{"formula": "tetragonal La₂Rh₃SnGe₄", "sg": "P4̄m2", "xc": "r²SCAN", "unscreened plasma frequency [eV]": 3.95, "root-mean-square Fermi velocity [×10⁵ m/s]": 5.37, "resistivity–mean free path product (ρλ) [×10⁻¹⁶ Ω m²]": 17.8, "lowest plasma frequency ω_p [eV]": 1.79, "Drude plasma energy (maximum over directions) [eV]": 4.68, "ρ_0λ along the best axis [×10⁻¹⁶ Ω m²]": 12.9}